Simulation summary

At the r2SCAN meta-GGA level, Ti2WRu (P4/mmm) shows a reflectance (450 nm) of 54 %, a reflectance (550 nm) of 55 %, a reflectance (633 nm) of 56 % and a reflectance (650 nm) of 56 %.
At the r2SCAN + SOC level, TlHgO(PO4) (No. 15) shows a valence spin splitting of 0.00 meV, a valence spin splitting coefficient α of 0.00 eV Å, a conduction spin splitting of 0.00 meV and a conduction spin splitting coefficient α of 0.00 eV Å.
At the r2SCAN+U level, the rubidium plutonium oxide Rb4Pu3O10 (No. 14) shows an energy above hull of 52 meV/atom and a density of 6.97 g/cm³.
According to HSE06 hybrid DFT, the platinum aluminum antimonide Pt5AlSb (No. 123) has a calculated band gap with spin-orbit coupling of 0.00 eV.
At the r2SCAN meta-GGA level, the (2 0 1) surface of tantalum molybdenum carbide Ta2Mo2C3 (No. 12) (Mo termination above C) shows an outer atoms move out from slab middle (Mo) of -0.21 Å.
At the r2SCAN meta-GGA level, TaMnRu2 intermetallic (No. 123) shows a resistivity times mean free path along worst axis of 21.1 ×10⁻¹⁶ Ω m².
At the r2SCAN+rVV10 level, the rhodium zinc antimonide RhZn3Sb3 (No. 6) shows a volume of 20.9 Å³/atom.
At the r2SCAN meta-GGA level, V4Cr2Ga3N3 (C2/c) shows a net moment of 0.22 μB/atom.
At the r2SCAN meta-GGA level, the strontium ruthenium oxide Sr7Ru3O13 (No. 55) shows a bulk modulus of 137 GPa.
At the r2SCAN+rVV10 level, Fdd2 Sr3As4(110) on Fm-3m SrO(100) shows a work of separation of 0.43 J/m², a shortest distance across of 2.29 Å and an interface dipole of 1.21 eV.
At the r2SCAN meta-GGA level, RhSbP (No. 14) (at 600 K) shows a frequency below which heat is carried in 100 nm grains (50%) of 85 cm-1 and a frequency below which heat is carried in 100 nm grains (90%) of 147 cm-1.
At the r2SCAN meta-GGA level, RbZn4P3 (P4/mmm) (at 300 K) shows a cubic forces at classical thermal displacements percent of harmonic of 25, a four phonon percent of heat carrying phonons scattering of 17 and a tunnelling percent of conductivity of 8.
According to r2SCAN meta-GGA, the barium silver tin oxide Ba4AgSn3O12 (No. 229) has a states at the Fermi level per eV per atom of its element (Ag 4d) of 0.29, a states at the Fermi level per eV per atom of its element (Ba 5d) of 0.001, a states at the Fermi level per eV per atom of its element (Sn 5s) of 0.010, a states at the Fermi level per eV per atom of its element (Sn 5p) of 0.010 and a states at the Fermi level per eV per atom of its element (O 2p) of 0.060.
According to r2SCAN meta-GGA, the beryllium arsenide BeAs2 (No. 15) has a strongest infrared line of 536 cm-1, a strongest infrared line's intensity of 55.4 km/mol, a total infrared intensity of 206 km/mol and a highest polar longitudinal frequency of 599 cm-1.
According to r2SCAN with HSE06 band edges, an Ag antisite on the Bi site in silver bismuth sulfide AgBiS2 (No. 166) (remark: further charges may be stable) has a transition level above valence band (0/-1) of 0.00 eV, a transition level below conduction band (0/-1) of 1.11 eV, a transition level above valence band (-1/-2) of 0.00 eV and a transition level below conduction band (-1/-2) of 1.10 eV.
At the r2SCAN+U level, KMnCl3·2H2O (No. 2) shows a vibrational free energy (50 K) of 135 meV/atom, a vibrational free energy (100 K) of 132 meV/atom, a vibrational free energy (200 K) of 118 meV/atom, a vibrational free energy (298 K) of 96 meV/atom, a vibrational free energy (600 K) of -3 meV/atom and a vibrational free energy (1000 K) of -184 meV/atom.
According to r2SCAN+rVV10, the barium bismuth sulfide Ba4Bi2S (No. 139) has a volume of 44.2 Å³/atom.
According to r2SCAN meta-GGA, Ba2Pt5Au12 intermetallic (No. 166) has a states at the Fermi level of 0.42 per eV per atom.
According to r2SCAN+rVV10, Sr (10-11) grown on Pb2ZrTiO6 (110) [perovskite (100)] has a shortest distance across of 2.51 Å.
According to r2SCAN meta-GGA, a random alloy of (Nb0.75Bi0.25)2O5 (No. 15) has a mixing energy of 4.2 meV/atom, an interaction parameter of 0.078 eV per shared site, a density of 6.20 g/cm³ and a volume above Vegard's law of -0.1 %.
According to r2SCAN+rVV10, C19H15FeNO3 (P-1) has a field gradient Vzz (N) of -2.59 ×10²¹ V/m², a field gradient's asymmetry (N) of 0.02, a quadrupole coupling size (N) of 1.28 MHz, a highest NQR line (N) of 0.964 MHz, a field gradient Vzz (Fe) of 10.6 ×10²¹ V/m² and a field gradient's asymmetry (Fe) of 0.21.
According to r2SCAN meta-GGA, the titanium vanadium nitride TiV3N4 (No. 221) has a reflectance (450 nm) of 46 %, a reflectance (550 nm) of 54 %, a reflectance (633 nm) of 62 % and a reflectance (650 nm) of 62 %.
According to HSE06 hybrid DFT, the rubidium copper plutonium bromide RbCu2PuBr6 (No. 148) has a calculated band gap of 2.89 eV.
Experiment gives Y2S3 (P21/m) a refractive index of 2.61 (at 589 nm). According to r2SCAN meta-GGA, δ-Y2S3 has an electronic permittivity of 5.95, an ionic permittivity of 9.17, a refractive index of 2.44, a birefringence of 0.015, a reflectance below the gap of 0.175 and an electronic polarisability of 17.8 Å³ per formula unit.
At the r2SCAN meta-GGA level, FeCo5Al6 (Cmmm) shows a magnetisation of 0.011 T and a spin polarisation at Fermi level of 1 %.
At the DFT (PBEsol) level, Rb2NaAuO (P4/mmm) (remark: without LO-TO splitting) shows a top optical phonon of 414 cm-1.
According to r2SCAN+U, the cesium iron chromium oxide CsFeCr2O8 (No. 12) has a Neel temperature of 8.0 K, a mean field temperature of 21 K, a Curie Weiss temperature of -25 K, a magnon bandwidth of 2.3 meV and a fastest magnon speed of 1.6 km/s.
According to HSE06 hybrid DFT, MgZr4N5 (I4/m) has an energy of formation of -1.72 eV/atom.
According to r2SCAN meta-GGA, Ho5Si3C (No. 193) has a resistivity times mean free path along worst axis of 56.7 ×10⁻¹⁶ Ω m².
According to r2SCAN meta-GGA, HfV2Fe9 intermetallic (No. 166) has a magnetisation of 1.18 T and a spin polarisation at Fermi level of -31 %.
At the r2SCAN meta-GGA level, TiTaVIr intermetallic (No. 216) shows a log moment slope with log volume of 3.01 and a hydrostatic bulk modulus of 213 GPa.
At the HSE06 hybrid DFT level, Sc5AsS6 (No. 1) shows a calculated band gap of 1.28 eV.